Computed values

At the r2SCAN+rVV10 level, monoclinic I8Mg3Rb2 [C2/m] shows an energy above the ground-state hull of 47 meV/atom, a cohesive energy of 2.78 eV per atom, a crystallographic density Dx of 3.91 g/cc and a formation energy E_f calculated with spin–orbit coupling (SOC) of -1.320 eV per atom.
According to r2SCAN+rVV10, tetragonal Ag2MgSe4Si [I-42m] has an energy above the ground-state hull of 55 meV/atom, a cohesive energy of 3.55 eV per atom and a crystallographic density Dx of 4.89 g/cc.
At the r2SCAN+U level, rhombohedral CeCl6CsLi2 [R-3] shows an energy above the ground-state hull of 41 meV/atom and a crystallographic density Dx of 2.54 g/cc.
According to r2SCAN, orthorhombic CsF6InMg [Imma] has an energy above the ground-state hull of 0.0 meV/atom, a cohesive energy of 4.37 eV per atom and a crystallographic density Dx of 4.23 g/cc.
According to r2SCAN, tetragonal Bi2Hf3Pd4Sb2 [I-42m] has an energy above the ground-state hull of 0.0 meV/atom, a cohesive energy of 4.74 eV per atom, a crystallographic density Dx of 10.49 g/cc and a formation energy E_f calculated with spin–orbit coupling (SOC) of -0.614 eV per atom.
At the r2SCAN+rVV10 level, monoclinic C4H9ClN2 [C2/c] shows an energy above the ground-state hull of 134 meV/atom, a cohesive energy of 4.18 eV per atom and a crystallographic density Dx of 1.39 g/cc.
At the r2SCAN+rVV10 level, triclinic C4H4BrCu3N6 [P-1] shows an energy above the ground-state hull of 212 meV/atom, a cohesive energy of 4.60 eV per atom and a crystallographic density Dx of 3.19 g/cc.
At the r2SCAN+rVV10 level, monoclinic Br4SnSr [P2/m] shows an energy above the ground-state hull of 56 meV/atom, a cohesive energy of 3.46 eV per atom, a crystallographic density Dx of 4.14 g/cc and a formation energy E_f calculated with spin–orbit coupling (SOC) of -1.564 eV per atom.
At the r2SCAN+rVV10 level, C9H12O3 [P-1] shows an energy above the ground-state hull of 144 meV/atom, a cohesive energy of 4.75 eV per atom and a crystallographic density Dx of 1.41 g/cc.
According to r2SCAN+rVV10, monoclinic C10H6O6 [C2/c] has an energy above the ground-state hull of 250 meV/atom, a cohesive energy of 5.39 eV per atom and a crystallographic density Dx of 1.74 g/cc.
According to r2SCAN+U, Ca3Fe2W2O12 [R3m] has an energy above the ground-state hull of 119 meV/atom and a crystallographic density Dx of 5.61 g/cc.
At the r2SCAN level, orthorhombic Ba2O5Sc2 [Pbam] shows an energy above the ground-state hull of 18 meV/atom, a cohesive energy of 6.35 eV per atom and a crystallographic density Dx of 5.24 g/cc.